{"compound": "FeScSb2O6", "space_group": "P21/c, no. 14", "method": "r²SCAN+U+rVV10", "volume of the conventional unit cell [Å³]": 244.0, "number of atoms in the cell": 20}
{"compound": "YLiS2", "space_group": "P2/m, no. 10", "method": "DFT (PBEsol)", "cell volume (8 atoms) [Å³]": 171.3}
{"compound": "La3Cu", "space_group": "Imm2, no. 44", "method": "PET-OMat-S (machine-learned potential)", "unit cell volume (Z = 2) [Å³]": 244.7}
{"compound": "MgHg2S3", "space_group": "Imm2", "method": "r²SCAN+rVV10", "conventional cell volume [Å³]": 293.6, "number of formula units Z": 2}
{"compound": "TiWC2", "space_group": "R3m, no. 160", "method": "DFT (r2SCAN)", "cell volume (hexagonal axes) [Å³]": 123.4, "number of formula units Z": 3}
{"compound": "TiWRuC", "space_group": "P63mc, no. 186", "method": "DFT (r2SCAN)", "unit cell volume [Å³]": 101.2, "number of atoms in the cell": 8}
{"compound": "NaRh2As2", "space_group": "I4/mmm", "method": "DFT (r2SCAN)", "unit cell volume [Å³]": 192.2, "number of atoms in the cell": 10, "volume per atom [Å³]": 19.22}
{"compound": "Y2HfTe4S", "space_group": "Pnma, no. 62", "method": "r²SCAN+rVV10", "unit cell volume (32 atoms) [Å³]": 859.8}
{"compound": "LiCaAs", "space_group": "P4/nmm, no. 129", "method": "hybrid DFT (HSE06)", "cell volume (6 atoms) [Å³]": 124.5}
{"compound": "La3NOS2", "space_group": "C2/m", "method": "MACE-MPA-0 (machine-learned potential)", "cell volume V (28 atoms) [Å³]": 649.0}
{"compound": "karrooite (MgTi2O5)", "method": "r²SCAN+U", "unit cell volume (Z = 4) [Å³]": 364.5}
{"compound": "pyrochlore Bi2Os2O7", "method": "SevenNet-l3i5 (machine-learned potential)", "cell volume V [Å³]": 1143, "number of formula units Z": 8, "volume per atom [Å³]": 12.98}
{"compound": "Zr3Hf2S7Se3", "space_group": "P3m1", "method": "PET-OMAD-S+D3(BJ) (machine-learned potential)", "unit-cell volume (15 atoms) [Å³]": 314.7}
{"compound": "PbZr3O2", "space_group": "P63/mmc", "method": "r²SCAN+rVV10", "unit cell volume (12 atoms) [Å³]": 222.5}
{"compound": "Hf2WIn", "space_group": "P4/mmm, no. 123", "method": "DFT (r2SCAN)", "cell volume [Å³]": 79.84, "number of formula units Z": 1, "volume per atom [Å³]": 19.96}
{"compound": "Ca2CuN2", "space_group": "I4/mmm, no. 139", "method": "PET-MAD-S 1.6 (machine-learned potential)", "unit-cell volume (Z = 2) [Å³]": 154.2}
{"compound": "cubic GaSb", "method": "DFT-LDA", "unit cell volume [Å³]": 222.3, "number of formula units Z": 4, "volume per atom [Å³]": 27.78}
{"compound": "ScTiAg4", "space_group": "P4/mmm, no. 123", "method": "SOGGA", "unit cell volume (Z = 1) [Å³]": 102.1}
{"compound": "CaMgGa", "space_group": "P-62m", "method": "DFT (r2SCAN)", "volume of the conventional unit cell [Å³]": 217.4, "number of atoms in the cell": 9}
{"compound": "Pt3Se4Te2", "space_group": "C2/m, no. 12", "method": "optB88-vdW", "cell volume [Å³]": 431.8, "number of formula units Z": 2, "volume per atom [Å³]": 23.99}
{"compound": "Mg3ZnGe2O8", "space_group": "P-3m1, no. 164", "method": "DFT (PBEsol)", "volume of the unit cell [Å³]": 154.3, "number of formula units Z": 1, "volume per atom [Å³]": 11.02}
{"compound": "SrBrCl", "space_group": "P21/m, no. 11", "method": "r²SCAN+rVV10", "volume of the unit cell (6 atoms) [Å³]": 191.5}
{"compound": "orthorhombic PtSi", "space_group": "Pnma", "method": "DFT (PBEsol)", "cell volume (8 atoms) [Å³]": 119.1}
{"compound": "Zn4CuAg3", "space_group": "R-3m", "method": "DFT (r2SCAN)", "volume of the conventional unit cell (hexagonal axes) [Å³]": 359.0, "number of formula units Z": 3, "volume per atom [Å³]": 14.96}
{"compound": "Ba8Rh7SbF40", "space_group": "P-1, no. 2", "method": "DFT (r2SCAN)", "volume of the unit cell (56 atoms) [Å³]": 813.1}
{"compound": "FeZnSn8", "space_group": "C222, no. 21", "method": "PET-OMat-S (machine-learned potential)", "cell volume V [Å³]": 483.0, "number of formula units Z": 2}
{"compound": "Hf2Ta2NbCN4", "space_group": "Cm", "method": "DFT (PBEsol)", "unit cell volume (Z = 2) [Å³]": 219.6}
{"compound": "MoIrCo5Al", "space_group": "Amm2", "method": "DFT (r2SCAN)", "unit cell volume (Z = 2) [Å³]": 186.0}
{"compound": "Ga3Al10O17", "space_group": "P-1, no. 2", "method": "DFT (r2SCAN)", "unit cell volume [Å³]": 629.4, "number of atoms in the cell": 60, "volume per atom [Å³]": 10.49}
{"compound": "Ni2AgCuIn2", "space_group": "P3m1", "method": "MACE-MPA-0 (machine-learned potential)", "unit cell volume (Z = 1) [Å³]": 93.64}
{"compound": "Cd2Zn3Te5", "space_group": "I-4m2, no. 119", "method": "DFT (PBEsol)", "unit cell volume (20 atoms) [Å³]": 607.0}
{"compound": "KInMo2O8", "space_group": "P-3m1, no. 164", "method": "DFT (r2SCAN)", "unit-cell volume (12 atoms) [Å³]": 212.9}